DFT results

According to r²SCAN, the palladium titanium fluoride PdTiF₆ (No. 148) has a vibrational free energy F_vib at T = 50 K of 53 meV/atom, a vibrational free energy F_vib at T = 100 K of 51 meV/atom, a vibrational free energy F_vib at T = 200 K of 38 meV/atom, a vibrational free energy F_vib at T = 298 K of 17 meV/atom, a vibrational free energy F_vib at T = 600 K of -87 meV/atom and a vibrational free energy F_vib at T = 1000 K of -281 meV/atom.